TM predicts that Ba2GeAl [R3m, no. 160] has a volume of the conventional unit cell (hexagonal axes) of 446.1 Å³ and a number of atoms in the cell of 12. SevenNet-l3i5 (machine-learned potential) gives the silver aluminum gallium selenide Ag4AlGa3Se8 [C2, no. 5] a volume of the conventional unit cell of 823.9 Å³, a number of formula units Z of 2 and a volume per atom of 25.75 Å³.